GGA-PBE gives Mg3Sb2 (P-3m1) (-1.5% biaxial strain in the (0001) plane) an energy relative to the unstrained cell of 3.683 meV/atom and a mean in-plane stress, positive in tension of -1.549 GPa.
PET-OMAD-S (machine-learned potential) gives zinc-blende AlP (F-43m) (+1.6% biaxial strain in the (110) plane) an energy relative to the unstrained cell of 5.363 meV/atom and a mean in-plane stress, positive in tension of 2.586 GPa.